Simulation summary

| Compound | Space group | Functional | Result |
|---|---|---|---|
| rhombohedral RbNa2Au3As2 | R-3m | r2SCAN+rVV10 | conduction-band effective mass parallel to the ab plane 0.16 m0; m_e*[001] 0.66 m0 |
| monoclinic CaSeBr | C2/m | r2SCAN+rVV10 | effective electron mass along a* 0.14 m0; m_e*[001] 7.6 m0 |
| trigonal RbBaGaF6 | P-31c | DFT-r2SCAN | conduction-band effective mass parallel to the ab plane 0.55 m0; m_e*[001] 0.49 m0 |
| monoclinic CsPN2 | C2/c | DFT-r2SCAN | m_e* (⊥ ab) 0.38 m0; a-axis electron effective mass 0.47 m0; conduction-band effective mass along b 0.54 m0 |
| monoclinic Sr3CeNp2N6 | C2/m | DFT-r2SCAN | conduction-band effective mass along b 1.1 m0; m_e* (⊥ ab) 1.2 m0; a-axis electron effective mass 1.8 m0 |
| monoclinic bismuth metaphosphate | P21/c | DFT-r2SCAN | a-axis electron effective mass 0.95 m0; conduction-band effective mass along b 4.1 m0; m_e* (⊥ ab) 9.5 m0 |
| monoclinic LiBS2O8 | Pc | DFT-r2SCAN | effective mass of electrons at an angle of 12° to [10−1] 0.67 m0; conduction-band effective mass normal to that direction 0.68 m0 |
| Ba2Cu2PtO6 | R-3m | DFT-r2SCAN | conduction-band effective mass parallel to the ab plane 2.6 m0; m_e*[001] 15 m0 |
| monoclinic CsAmW2O8 | C2/c | DFT-r2SCAN | conduction-band effective mass along b 45 m0; effective mass of electrons at an angle of 20° to the normal of the ab plane 46 m0 |
| orthorhombic UICl2 | Cmcm | r2SCAN+rVV10 | a-axis electron effective mass 1.0 m0; conduction-band effective mass along b 1.3 m0; m_e*[001] 1.8 m0 |
| tetragonal CsAcW2O7 | P4/mmm | r2SCAN+U | conduction-band effective mass parallel to the ab plane 1.5 m0; m_e*[001] 10 m0 |
| scheelite lithium yttrium tetrafluoride | - | DFT-r2SCAN | conduction-band effective mass parallel to the ab plane 16 m0; m_e*[001] 23 m0 |
| trigonal Zr3IBr7 | P3m1 | r2SCAN+rVV10 | conduction-band effective mass parallel to the ab plane 1.7 m0; m_e*[001] 23 m0 |
| monoclinic Sr2Ag2US6 | C2/m | r2SCAN+rVV10 | m_e*[001] 15 m0 |
| monoclinic WP5O15 | P21/m | r2SCAN+U+rVV10 | m_e*[001] 6.5 m0 |
| tetragonal MgBeS2 | P-4m2 | DFT-r2SCAN | conduction-band effective mass parallel to the ab plane 0.40 m0; m_e*[001] 0.77 m0 |
| triclinic KC3O5N4H | P-1 | DFT-r2SCAN | effective mass of electrons at an angle of 12° to [1−10] 7.1 m0; effective mass of electrons at an angle of 9° to [110] 21 m0 |
| PbSnTe2 | R3m | r2SCAN+rVV10 | conduction-band effective mass parallel to the ab plane 0.30 m0; m_e*[001] 0.16 m0 |
| YBO3 | Cmcm | DFT-r2SCAN | m_e*[001] 1.3 m0; conduction-band effective mass along b 1.7 m0; a-axis electron effective mass 10 m0 |
| Cd[B(OH)4]2·2H2O | P2/c | r2SCAN+rVV10 | electron effective mass along a direction 5° from [001] 0.51 m0; conduction-band effective mass along b 0.53 m0; electron effective mass at 5° from the normal to the bc plane 0.59 m0 |
| orthorhombic Ca2NiCoN2 | Pmmm | DFT-r2SCAN | m_e*[001] 0.18 m0; conduction-band effective mass along b 0.29 m0; a-axis electron effective mass 7.0 m0 |
| NaH3 | C2/m | r2SCAN+rVV10 | effective mass of electrons at an angle of 10° to [10−1] 0.52 m0; effective mass of electrons at an angle of 20° to [101] 0.73 m0; conduction-band effective mass along b 0.79 m0 |
| GaUBr6 | C2/m | r2SCAN+rVV10 | m_e*[001] 1.9 m0 |
| rhombohedral KBi(SO4)2 | R32 | DFT-r2SCAN | conduction-band effective mass parallel to the ab plane 8.4 m0; m_e*[001] 5.3 m0 |
| triclinic C16H28Cl6MnN4 | P-1 | r2SCAN+rVV10 | effective mass of electrons at an angle of 10° to [110] 1.5 m0; effective mass of electrons at an angle of 19° to the crystallographic a axis 7.2 m0; m_e* (⊥ ab) 43 m0 |
| B17H17S2 | P-1 | r2SCAN+rVV10 | effective mass of electrons at an angle of 20° to the normal of the ab plane 3.0 m0; effective mass of electrons at an angle of 5° to the crystallographic b axis 5.0 m0; effective mass of electrons at an angle of 32° to the crystallographic a axis 29 m0 |
| C7H5NdO7S | P-1 | r2SCAN+rVV10 | electron effective mass along a direction 3° from [001] 4.6 m0; effective mass of electrons at an angle of 25° to [110] 21 m0 |
| Gd2SnI2 | P-3m1 | r2SCAN+rVV10 | conduction-band effective mass parallel to the ab plane 0.23 m0; m_e*[001] 1.1 m0 |
| triclinic C19H10O3 | P-1 | r2SCAN+rVV10 | effective mass of electrons at an angle of 2° to the crystallographic a axis 4.4 m0; electron effective mass along a direction 3° from [001] 8.8 m0 |
| scheelite-type sodium rhenate(VII) | - | DFT-r2SCAN | conduction-band effective mass parallel to the ab plane 2.5 m0; m_e*[001] 5.8 m0 |
| Cu5O2(SeO3)2Cl2 | P21/c | DFT-r2SCAN | conduction-band effective mass along b 6.0 m0; effective mass of electrons at an angle of 7° to [101] 15 m0; effective mass of electrons at an angle of 25° to the crystallographic a axis 22 m0 |
| monoclinic RbScSiO4 | P21/m | DFT-r2SCAN | conduction-band effective mass along b 1.5 m0; electron effective mass along a direction 2° from [001] 1.9 m0; electron effective mass at 2° from the normal to the bc plane 14 m0 |